Simulation summary

formula, space group, theory, result
La₂Ni₆GaSi, "C2/m, #12", r2SCAN meta-GGA, abs(CQ) for Ga 37.3 MHz; highest zero-field quadrupole resonance frequency of the Ga nuclei 19.1 MHz; zz component of the Si electric-field-gradient tensor in its principal axis system -2.97 ×10²¹ V/m²; silicon electric field gradient (EFG) asymmetry parameter 0.81
MgTiPd2Al2, P-3m1, r2SCAN meta-GGA, abs(CQ) for Ti 12.9 MHz; highest zero-field quadrupole resonance frequency of the Ti nuclei 2.75 MHz; zz component of the Pd electric-field-gradient tensor in its principal axis system 8.69 ×10²¹ V/m²; palladium electric field gradient (EFG) asymmetry parameter 0.00; abs(CQ) for Pd 139 MHz; highest zero-field quadrupole resonance frequency of the Pd nuclei 41.6 MHz
KBaMnBr₅, "C2/c, #15", r²SCAN+U+rVV10, abs(CQ) for Ba 50.8 MHz; highest zero-field quadrupole resonance frequency of the Ba nuclei 26.6 MHz; zz component of the Mn electric-field-gradient tensor in its principal axis system 1.00 ×10²¹ V/m²; manganese electric field gradient (EFG) asymmetry parameter 0.04; abs(CQ) for Mn 7.96 MHz; highest zero-field quadrupole resonance frequency of the Mn nuclei 2.39 MHz
Na₂LiGaAs₂, "Cmce, #64", r2SCAN meta-GGA, abs(CQ) for Ga 2.50 MHz; highest zero-field quadrupole resonance frequency of the Ga nuclei 1.30 MHz
KHICl, "Pm, #6", r²SCAN+rVV10, abs(CQ) for H 0.107 MHz; highest zero-field quadrupole resonance frequency of the H nuclei 0.081 MHz; zz component of the I electric-field-gradient tensor in its principal axis system 12.8 ×10²¹ V/m²; iodine electric field gradient (EFG) asymmetry parameter 0.08; abs(CQ) for I 213 MHz; highest zero-field quadrupole resonance frequency of the I nuclei 63.8 MHz
LaNiAs, "I4₁md, #109", r2SCAN meta-GGA, abs(CQ) for Ni 34.9 MHz; highest zero-field quadrupole resonance frequency of the Ni nuclei 17.5 MHz; zz component of the As electric-field-gradient tensor in its principal axis system -4.14 ×10²¹ V/m²; arsenic electric field gradient (EFG) asymmetry parameter 0.13; abs(CQ) for As 31.1 MHz; highest zero-field quadrupole resonance frequency of the As nuclei 15.6 MHz
La₂ScZrP₄, "P2/m, #10", r2SCAN meta-GGA, abs(CQ) for Zr 5.35 MHz; highest zero-field quadrupole resonance frequency of the Zr nuclei 1.53 MHz
BaMgPt₂Zn, "I4̄m2, #119", r2SCAN meta-GGA, abs(CQ) for Mg 3.03 MHz; highest zero-field quadrupole resonance frequency of the Mg nuclei 0.910 MHz; zz component of the Zn electric-field-gradient tensor in its principal axis system 1.91 ×10²¹ V/m²; zinc electric field gradient (EFG) asymmetry parameter 0.00; abs(CQ) for Zn 5.64 MHz; highest zero-field quadrupole resonance frequency of the Zn nuclei 1.69 MHz
SrMn3I8, R-3m, r²SCAN+U+rVV10, abs(CQ) for Mn 6.66 MHz; highest zero-field quadrupole resonance frequency of the Mn nuclei 1.89 MHz
NiIrCl₆, "P3̄1c, #163", r²SCAN+U+rVV10, abs(CQ) for Cl 34.2 MHz; highest zero-field quadrupole resonance frequency of the Cl nuclei 18.8 MHz
Sr₂CaZn₉, "R3̄m, #166", r2SCAN meta-GGA, abs(CQ) for Ca 1.56 MHz; highest zero-field quadrupole resonance frequency of the Ca nuclei 0.335 MHz
NaBaP₃O₉, "P2₁2₁2₁, #19", r2SCAN meta-GGA, abs(CQ) for Ba 42.4 MHz; highest zero-field quadrupole resonance frequency of the Ba nuclei 23.8 MHz